Calculated properties

Compound, Space group, Functional, Remark, Result
Mg4Ta2O9, P1, r2SCAN meta-GGA, -, total spin moment 0.00 μB per formula unit
barium manganese oxide Ba6Mn5O15, "R3, rhombohedral", r2SCAN meta-GGA, another spin order may be lower, total magnetic moment 4.99 μB per formula unit